{"formula": "tetragonal AlBa₄As₄", "sg": "P4₂/nmc", "xc": "r2SCAN+rVV10", "C_abs/V of a small sphere in water (400–700 nm) [μm²/μm³]": 9.4, "C_abs/V of a small sphere in water (700–1350 nm) [μm²/μm³]": 4.6}
{"formula": "monoclinic Al₂CuNi₄", "sg": "P2₁/m", "xc": "DFT-r2SCAN", "C_abs/V of a small sphere in water (400–700 nm) [μm²/μm³]": 22, "C_abs/V of a small sphere in water (700–1350 nm) [μm²/μm³]": 5.2}
{"formula": "BaRh2GeAs", "sg": "I4mm", "xc": "DFT-r2SCAN", "C_abs/V of a small sphere in water (400–700 nm) [μm²/μm³]": 19, "C_abs/V of a small sphere in water (700–1350 nm) [μm²/μm³]": 6.9}
{"formula": "hexagonal RhNbGe", "sg": "P6̄m2", "xc": "DFT-r2SCAN", "C_abs/V of a small sphere in water (400–700 nm) [μm²/μm³]": 8.9, "C_abs/V of a small sphere in water (700–1350 nm) [μm²/μm³]": 2.7}
{"formula": "orthorhombic Zn₃Pt₂Ca", "sg": "Cmcm", "xc": "DFT-r2SCAN", "C_abs/V of a small sphere in water (400–700 nm) [μm²/μm³]": 24, "C_abs/V of a small sphere in water (700–1350 nm) [μm²/μm³]": 5.7}
{"formula": "tetragonal ZrHfSc", "sg": "I4mm", "xc": "DFT-r2SCAN", "C_abs/V of a small sphere in water (400–700 nm) [μm²/μm³]": 19, "C_abs/V of a small sphere in water (700–1350 nm) [μm²/μm³]": 6.0}
{"formula": "monoclinic IrRhTe₄", "sg": "P2/m", "xc": "r2SCAN+rVV10", "C_abs/V of a small sphere in water (400–700 nm) [μm²/μm³]": 15, "C_abs/V of a small sphere in water (700–1350 nm) [μm²/μm³]": 7.0}
{"formula": "tetragonal Ga₂Y₃Ge₃", "sg": "I4cm", "xc": "DFT-r2SCAN", "C_abs/V of a small sphere in water (400–700 nm) [μm²/μm³]": 13, "C_abs/V of a small sphere in water (700–1350 nm) [μm²/μm³]": 4.4}
{"formula": "tetragonal Al₂Ru₂SrB", "sg": "P4/mmm", "xc": "DFT-r2SCAN", "C_abs/V of a small sphere in water (400–700 nm) [μm²/μm³]": 16, "C_abs/V of a small sphere in water (700–1350 nm) [μm²/μm³]": 11}
{"formula": "tetragonal Ni₃MgSc₂", "sg": "P4/mmm", "xc": "DFT-r2SCAN", "C_abs/V of a small sphere in water (400–700 nm) [μm²/μm³]": 21, "C_abs/V of a small sphere in water (700–1350 nm) [μm²/μm³]": 7.2}
{"formula": "trigonal Sn₂Pt₂ScLa", "sg": "P3̄m1", "xc": "DFT-r2SCAN", "C_abs/V of a small sphere in water (400–700 nm) [μm²/μm³]": 16, "C_abs/V of a small sphere in water (700–1350 nm) [μm²/μm³]": 7.2}
{"formula": "tetragonal AgFeCa₂N", "sg": "P4/mmm", "xc": "DFT-r2SCAN", "C_abs/V of a small sphere in water (400–700 nm) [μm²/μm³]": 24, "C_abs/V of a small sphere in water (700–1350 nm) [μm²/μm³]": 7.9}
{"formula": "Hf4CN", "sg": "Imma", "xc": "DFT-r2SCAN", "C_abs/V of a small sphere in water (400–700 nm) [μm²/μm³]": 19, "C_abs/V of a small sphere in water (700–1350 nm) [μm²/μm³]": 6.7}
{"formula": "tetragonal CoFeSrP₂", "sg": "I4̄m2", "xc": "DFT-r2SCAN", "C_abs/V of a small sphere in water (400–700 nm) [μm²/μm³]": 22, "C_abs/V of a small sphere in water (700–1350 nm) [μm²/μm³]": 7.5}
{"formula": "orthorhombic GaRh₅Mg₆", "sg": "Immm", "xc": "DFT-r2SCAN", "C_abs/V of a small sphere in water (400–700 nm) [μm²/μm³]": 23, "C_abs/V of a small sphere in water (700–1350 nm) [μm²/μm³]": 4.3}
{"formula": "monoclinic Nb₆CS₂", "sg": "P2₁/c", "xc": "DFT-r2SCAN", "C_abs/V of a small sphere in water (400–700 nm) [μm²/μm³]": 12, "C_abs/V of a small sphere in water (700–1350 nm) [μm²/μm³]": 3.9}
{"formula": "orthorhombic Ir₂Rh₃La₂B₄", "sg": "Fmmm", "xc": "DFT-r2SCAN", "C_abs/V of a small sphere in water (400–700 nm) [μm²/μm³]": 15, "C_abs/V of a small sphere in water (700–1350 nm) [μm²/μm³]": 4.6}
{"formula": "orthorhombic NiLuSi₃", "sg": "Cmmm", "xc": "DFT-r2SCAN", "C_abs/V of a small sphere in water (400–700 nm) [μm²/μm³]": 12, "C_abs/V of a small sphere in water (700–1350 nm) [μm²/μm³]": 5.5}
{"formula": "rhombohedral Al₄NiLaGe₂", "sg": "R3̄m", "xc": "DFT-r2SCAN", "C_abs/V of a small sphere in water (400–700 nm) [μm²/μm³]": 12, "C_abs/V of a small sphere in water (700–1350 nm) [μm²/μm³]": 5.3}
{"formula": "tetragonal GaIn₄Ag₃Ba₂", "sg": "P4̄m2", "xc": "DFT-r2SCAN", "C_abs/V of a small sphere in water (400–700 nm) [μm²/μm³]": 23, "C_abs/V of a small sphere in water (700–1350 nm) [μm²/μm³]": 5.3}
{"formula": "orthorhombic Y₄PS₃", "sg": "Cmmm", "xc": "DFT-r2SCAN", "C_abs/V of a small sphere in water (400–700 nm) [μm²/μm³]": 42, "C_abs/V of a small sphere in water (700–1350 nm) [μm²/μm³]": 5.6}
{"formula": "cubic ZnCuPdNi", "sg": "F4̄3m", "xc": "DFT-r2SCAN", "C_abs/V of a small sphere in water (400–700 nm) [μm²/μm³]": 19, "C_abs/V of a small sphere in water (700–1350 nm) [μm²/μm³]": 4.9}
{"formula": "tetragonal SnAgPt₂", "sg": "P4/mmm", "xc": "DFT-r2SCAN", "C_abs/V of a small sphere in water (400–700 nm) [μm²/μm³]": 15, "C_abs/V of a small sphere in water (700–1350 nm) [μm²/μm³]": 6.3}